Crystal & Symmetry & Case & Method & Remark & Result \\
\hline
Co$_{4}$Sn$_{5}$ & Fmmm & - & r2SCAN & - & volume per atom 17.4 Å³ per atom \\
PdNiGa$_{2}$ & P4/mmm & - & PET-OMat-S (machine-learned potential) & - & Hill-averaged shear modulus G$_{H}$ 34.39 GPa; Young's modulus (Voigt–Reuss–Hill average) 95.15 GPa; C$_{11}$ 159.8 GPa; C$_{12}$ 121.5 GPa; C$_{13}$ 125.9 GPa; C$_{33}$ 158.0 GPa \\
Sr$_{3}$Ga$_{3}$SbSi$_{2}$O$_{14}$ & P321 & - & r2SCAN & - & isochoric specific heat capacity (298 K) 0.474 kJ/(kg K) \\
InGeF$_{7}$ & P2$_{1}$ & - & r2SCAN & signs depend on the cell's orientation & piezoelectric charge constant (d$_{14}$) 2.0 pC/N; piezoelectric charge constant (d$_{16}$) -3.7 pC/N; piezoelectric charge constant (d$_{21}$) 0.5 pC/N; piezoelectric charge constant (d$_{22}$) -0.1 pC/N; piezoelectric charge constant (d$_{23}$) 0.7 pC/N; piezoelectric charge constant (d$_{25}$) -0.8 pC/N \\
C (carbon) & R$\bar{3}$m & - & HSE06+SOC & - & intrinsic a-axis thermopower at 300 K -5 μV K⁻¹; intrinsic a-axis thermopower at 600 K -4 μV K⁻¹; intrinsic a-axis thermopower at 900 K -3 μV K⁻¹; undoped thermopower at 300 K with ∇T along c 7 μV K⁻¹; undoped thermopower at 600 K with ∇T along c 15 μV K⁻¹; undoped thermopower at 900 K with ∇T along c 22 μV K⁻¹ \\
Zn3SeTe2 & Cc & (010) surface, 6.3 Å film & r²SCAN+D4 & - & calculated band gap 1.93 eV \\
Bi$_{6}$HfO$_{8}$(PO$_{4}$)$_{2}$ & C2 & Bi monovacancy ($\mathrm{V_{Bi}}$), Wyckoff position 4c at (0.18, 0.56, 0.02), growth conditions giving the defect its lowest formation energy & r²SCAN with HSE06 band edges & - & formation energy E$_{f}$ of the defect with charge +3 for a Fermi level at the top of the valence band 0.92 eV; formation energy E$_{f}$ of the defect with charge +2 for a Fermi level at the top of the valence band 1.60 eV; formation energy E$_{f}$ of the defect with charge -3 for a Fermi level at the top of the valence band 7.81 eV \\
ScRh$_{6}$P$_{4}$ & P$\bar{6}$ & - & r2SCAN & - & volume per atom 14.0 Å³ per atom \\
ordered Sc$_{0.25}$Al$_{0.75}$N & Pm & +3% (100) biaxial strain, out-of-plane dimension fixed & PET-OMat-S+D3(BJ) (machine-learned potential) & - & elastic strain energy 26.36 meV per atom; average in-plane stress (tensile positive) 11.70 GPa \\
Ge$_{3}$O$_{4}$ & Pbam & - & r2SCAN & - & distance between the nearest germanium and oxygen atoms 1.91 Å \\
Ti$_{2}$Te$_{3}$ & P2$_{1}$/m & - & r²SCAN+rVV10 & - & total DOS at the Fermi energy calculated with SOC 0.44 per eV per atom \\
Ni2FeV3(PO4)6 & P1 & - & r²SCAN+U shifted to the HSE06 gap & - & n (λ = 589 nm, E at 43° to c) 1.63; index of refraction at 22° to the b-axis for a wavelength of 589 nm 1.82; refractive index for 589 nm light polarised at an angle of 39° to the a-axis 1.91 \\